Computed values

rVV10 gives HfSSe (P3m1) an average volume per atom of 24.2 A^3/atom. r2SCAN gives CdLi$_{2}$GeSe$_{2}$Te$_{2}$ (C2, no. 5) an average volume per atom of 28.2 A^3/atom.